CaYbCN2I2 (#8) was studied in r2SCAN+rVV10, where its average Bader volume per Ca atom equals 13.8 Å³, its average Bader volume per Yb atom equals 17.1 Å³, its average Bader volume per C atom equals 6.6 Å³, its average Bader volume per N atom equals 17.0 Å³ and its average Bader volume per I atom equals 51.4 Å³.
PaCe2Rb3S6 (#12) was studied in r2SCAN+rVV10, where its average Bader volume per Rb atom equals 27.9 Å³, its average Bader volume per Ce atom equals 21.3 Å³, its average Bader volume per Pa atom equals 21.3 Å³ and its average Bader volume per S atom equals 33.4 Å³.
Rb8Au2HgO (P-1) was studied in r2SCAN meta-GGA, where its average Bader volume per Rb atom equals 42.1 Å³, its average Bader volume per Au atom equals 56.9 Å³, its average Bader volume per Hg atom equals 86.8 Å³ and its average Bader volume per O atom equals 22.7 Å³.
PtSr2SbN (#123) was studied in r2SCAN+rVV10, where its average Bader volume per Sr atom equals 19.0 Å³, its average Bader volume per Pt atom equals 26.7 Å³, its average Bader volume per Sb atom equals 42.9 Å³ and its average Bader volume per N atom equals 13.4 Å³.
SnRuHf (#189) was studied in r2SCAN meta-GGA, where its average Bader volume per Hf atom equals 14.1 Å³, its average Bader volume per Ru atom equals 21.2 Å³ and its average Bader volume per Sn atom equals 19.9 Å³.
Rb2TlAg2Br7 (I4/mmm) was studied in r2SCAN+rVV10, where its average Bader volume per Rb atom equals 29.7 Å³, its average Bader volume per Tl atom equals 32.0 Å³, its average Bader volume per Ag atom equals 16.5 Å³ and its average Bader volume per Br atom equals 35.8 Å³.
Gd5Sb3 (#193) was studied in r2SCAN+rVV10, where its average Bader volume per Gd atom equals 22.6 Å³ and its average Bader volume per Sb atom equals 37.6 Å³.
Within r2SCAN+rVV10, phosphorus pentafluoride (#87) is found to have an average Bader volume per P atom of 2.3 Å³ and an average Bader volume per F atom of 13.0 Å³.
Within r2SCAN meta-GGA, GaAg2LaGe (#129) is found to have an average Bader volume per La atom of 23.1 Å³, an average Bader volume per Ag atom of 21.1 Å³, an average Bader volume per Ga atom of 18.6 Å³ and an average Bader volume per Ge atom of 21.2 Å³.
Within r2SCAN meta-GGA, Pd3Bi2Sb (Cmcm) is found to have an average Bader volume per Pd atom of 19.3 Å³, an average Bader volume per Bi atom of 25.3 Å³ and an average Bader volume per Sb atom of 23.1 Å³.
Within r2SCAN+rVV10, Cs2SnAs2Te6 (P-3) is found to have an average Bader volume per Cs atom of 39.2 Å³, an average Bader volume per Sn atom of 21.0 Å³, an average Bader volume per As atom of 28.5 Å³ and an average Bader volume per Te atom of 45.5 Å³.
Within r2SCAN+rVV10, K2GaAs2 (P21/c) is found to have an average Bader volume per K atom of 23.3 Å³, an average Bader volume per Ga atom of 22.2 Å³ and an average Bader volume per As atom of 42.0 Å³.